First-principles data

PET-OMat-S (machine-learned potential) predicts that Mg2CdZnS4 (space group Pm) has a volume of the conventional unit cell (8 atoms) of 184.7 Å³ and a volume per atom of 23.09 Å³.

r²SCAN predicts that Ba3Pu4O12 (space group Im-3) has a volume of the conventional unit cell (38 atoms) of 650.6 Å³ and a volume per atom of 17.12 Å³.

PET-OMat-S (machine-learned potential) predicts that hexagonal Au2Sn3 (space group P63/mmc, No. 194) has a volume of the conventional unit cell (Z = 2) of 250.8 Å³.

PET-OMat-S+D3(BJ) (machine-learned potential) predicts that monoclinic AsFO (space group Cc, No. 9) has a volume of the conventional unit cell of 201.5 Å³ and a number of formula units Z of 4.

PBEsol predicts that hexagonal BaSb2 (space group P6/mmm, No. 191) has a volume of the conventional unit cell of 103.9 Å³, a number of atoms in the cell of 3 and a volume per atom of 34.63 Å³.

r2SCAN+rVV10 gives trigonal Ge3MnTe4 (space group P3m1, No. 156) a volume of the conventional unit cell (16 atoms) of 412.6 Å³ and a volume per atom of 25.79 Å³.

r²SCAN gives monoclinic Fe4GaInNi (space group Cm, No. 8) a volume of the conventional unit cell (14 atoms) of 183.3 Å³ and a volume per atom of 13.09 Å³.

r²SCAN gives rhombohedral Al3Dy2Fe14 (space group R3m, No. 160) a volume of the conventional unit cell (hexagonal axes) of 805.4 Å³ and a number of formula units Z of 3.

PBEsol gives orthorhombic AsNb6P5 (space group Imm2, No. 44) a volume of the conventional unit cell of 379.3 Å³ and a number of atoms in the cell of 24.

r2SCAN+U gives tetragonal HfMnO8V2 (space group I-4m2, No. 119) a volume of the conventional unit cell of 284.9 Å³, a number of atoms in the cell of 24 and a volume per atom of 11.87 Å³.

PBE predicts that orthorhombic HfN2Nb (space group Pmma, No. 51) has a volume of the conventional unit cell (8 atoms) of 90.03 Å³.

r2SCAN+rVV10 predicts that Sm3TmO6 (space group Ia-3) has a volume of the conventional unit cell of 1247 Å³ and a number of atoms in the cell of 80.

HSEsol gives monoclinic Hg3S4Tl2 (space group C2/c, No. 15) a volume of the conventional unit cell (Z = 4) of 918.4 Å³.

r²SCAN predicts that cubic Ba3O5Sn (space group P-43m, No. 215) has a volume of the conventional unit cell of 185.8 Å³ and a number of formula units Z of 1.

MACE-MPA-0 (machine-learned potential) predicts that TiNiGe (space group P4/nmm) has a volume of the conventional unit cell of 84.97 Å³ and a number of atoms in the cell of 6.

PET-OMat-S (machine-learned potential) predicts that rhombohedral Al5Bi2Sb3 (space group R3m, No. 160) has a volume of the conventional unit cell (hexagonal axes, 30 atoms) of 945.0 Å³ and a volume per atom of 31.50 Å³.

r2SCAN+rVV10 predicts that orthorhombic Ca2FeGaO5 (space group Ima2, No. 46) has a volume of the conventional unit cell (Z = 4) of 437.8 Å³.

r²SCAN predicts that Cu3Mo2O10 (space group P21/c) has a volume of the conventional unit cell (30 atoms) of 413.7 Å³ and a volume per atom of 13.79 Å³.

PET-OMat-S (machine-learned potential) predicts that trigonal As2GaIn (space group P3m1, No. 156) has a volume of the conventional unit cell of 107.1 Å³ and a number of formula units Z of 1.

MACE-MPA-0 (machine-learned potential) gives InBiS2 (space group C2/c) a volume of the conventional unit cell of 415.3 Å³, a number of atoms in the cell of 16 and a volume per atom of 25.95 Å³.

r²SCAN gives HfW2Fe9 (space group R-3m) a volume of the conventional unit cell (hexagonal axes) of 472.3 Å³, a number of atoms in the cell of 36 and a volume per atom of 13.12 Å³.

HSEsol predicts that D022 zirconium trialuminide has a volume of the conventional unit cell of 137.4 Å³, a number of formula units Z of 2 and a volume per atom of 17.17 Å³.

PBE gives WVSe4 (space group Cmmm) a volume of the conventional unit cell of 256.0 Å³ and a number of atoms in the cell of 12.

r2SCAN+rVV10 gives orthorhombic AuInSe2 (space group Ibam, No. 72) a volume of the conventional unit cell (Z = 4) of 422.7 Å³.